At the r2SCAN+rVV10 level, Ga2 Se2 Te1 (#109) shows a shallow-donor binding energy in the hydrogenic effective-mass approximation of 70.3 meV, an effective Bohr radius of a hydrogenic donor of 11.6 Å and an ε_static (point-charge screening) of 8.9. At the PBEsol level, Cd3 Mg1 S3 Se1 (#8) shows a formation energy from the elements of -0.8 eV atom⁻¹. At the r2SCAN+D4 level, As1 S10 Ta2 (#18) shows a rigidity modulus of 10 GPa and a Young's modulus of 25 GPa. At the LDA level, Co1 Mo1 Nb1 Ti1 (#99) (remark: doubtful: it includes the strain energy of another functional's geometry) shows a formation energy from the elements of -0.2 eV atom⁻¹.